* Y$_{3}$Lu$_{3}$Al$_{2}$O$_{2}$ [Fmmm]: GGA-PBEsol unit cell volume (Z = 4) 785.4 Å³
* Cs2Rh3Nb3Te12 [P1]: r2SCAN+rVV10 volume of the conventional unit cell 696.0 Å³, number of formula units Z 1
* CuAuSn [F-43m]: PET-MAD-S 1.6 (machine-learned potential) unit cell volume (Z = 4) 228.9 Å³
* MnNi$_{3}$Ge$_{2}$ [P2$_{1}$/m]: r2SCAN+rVV10 unit cell volume (Z = 2) 148.8 Å³
* MgGeP2 [Pna21]: r2SCAN+rVV10 unit cell volume (Z = 4) 351.5 Å³
* rutile (TiO$_{2}$): GGA-PBEsol unit cell volume 61.98 Å³, number of atoms in the cell 6, volume per atom 10.33 Å³
* SrGeB$_{2}$Se$_{6}$ [P1]: HSEsol cell volume V (10 atoms) 219.0 Å³
* TiMn$_{2}$AlC$_{2}$ [P6$_{3}$/mmc]: r2SCAN meta-GGA cell volume V (12 atoms) 131.3 Å³
* Mg$_{2}$RhAl$_{4}$Ge$_{2}$ [I4/mmm]: r2SCAN meta-GGA cell volume (Z = 2) 320.2 Å³
* GaAl$_{6}$Sb$_{3}$As$_{4}$ [C2/m]: DFT-LDA unit cell volume 557.9 Å³, number of atoms in the cell 28, volume per atom 19.92 Å³
* Y4ScAg5 [P4/mmm]: GGA-PBEsol volume of the conventional unit cell (Z = 1) 222.1 Å³
* HfZr2CN2 [P3m1]: PET-OMAD-S (machine-learned potential) unit-cell volume (Z = 1) 71.75 Å³, volume per atom 11.96 Å³
* NaTaOCl4 [C2/m]: r2SCAN+D3(BJ) unit cell volume (Z = 2) 311.3 Å³, volume per atom 22.24 Å³
* NbOCl$_{3}$·H$_{2}$O [P2$_{1}$/c]: r2SCAN meta-GGA volume of the conventional unit cell 632.0 Å³, number of formula units Z 4, volume per atom 19.75 Å³
* InGaZnO$_{4}$ [R3m]: PBEsol+U volume of the conventional unit cell (hexagonal axes, Z = 3) 245.0 Å³
* Ca$_{2}$ScAsO$_{6}$ [I4/m]: CHGNet 0.3.0+D3(BJ) (machine-learned potential) cell volume (Z = 2) 228.9 Å³, volume per atom 11.44 Å³
* RbCaSb [P4/nmm]: HSE06 hybrid DFT unit cell volume 247.6 Å³, number of formula units Z 2
* MgCu$_{2}$Zn$_{3}$O$_{6}$ [P31m]: r2SCAN+D3(BJ) volume of the unit cell 138.9 Å³, number of atoms in the cell 12, volume per atom 11.58 Å³
* NaAlSe$_{2}$ [I4/mcm]: r2SCAN+rVV10 unit cell volume (Z = 4) 361.6 Å³
* Pd2TbGe [Pnma, #62]: GGA-PBE unit cell volume (Z = 4) 298.4 Å³
* Ag3Br [I4/mmm]: rev-vdW-DF2 unit cell volume 348.0 Å³, number of atoms in the cell 16, volume per atom 21.75 Å³
* ZnAt2 [P42/nmc]: optB86b-vdW unit-cell volume 233.7 Å³, number of atoms in the cell 6
* Zr3Al4C6 [R-3m]: r2SCAN meta-GGA unit cell volume (hexagonal axes) 475.0 Å³, number of formula units Z 3
* Ru$_{2}$Co$_{3}$Si$_{10}$ [R-3m]: r2SCAN meta-GGA unit-cell volume (hexagonal axes) 603.8 Å³, number of atoms in the cell 45
* PtNiO4 [C2/m]: DFT-LDA unit-cell volume 123.2 Å³, number of formula units Z 2
* SrZnO$_{2}$ [R-3m]: r2SCAN meta-GGA cell volume V (hexagonal axes, 12 atoms) 226.7 Å³
* ZrTa3Nb4N8 [P3m1]: PET-MAD-S 1.6 (machine-learned potential) volume of the conventional unit cell (16 atoms) 172.9 Å³
* GaScAl$_{2}$O$_{6}$ [P2$_{1}$/c]: r2SCAN meta-GGA conventional cell volume (Z = 2) 195.9 Å³, volume per atom 9.797 Å³
* ZrTi$_{3}$Se$_{8}$ [R-3m]: rVV10 conventional cell volume (hexagonal axes) 867.1 Å³, number of atoms in the cell 36, volume per atom 24.09 Å³
* CaSn$_{2}$AsBi [P3m1]: DFT-LDA unit cell volume 145.8 Å³, number of formula units Z 1
* SrBe2WO6 [I41/a]: r2SCAN meta-GGA volume of the conventional unit cell (80 atoms) 960.0 Å³, volume per atom 12.00 Å³
* Rb$_{2}$NaAmF$_{6}$ [I4/m]: r2SCAN meta-GGA cell volume (20 atoms) 362.6 Å³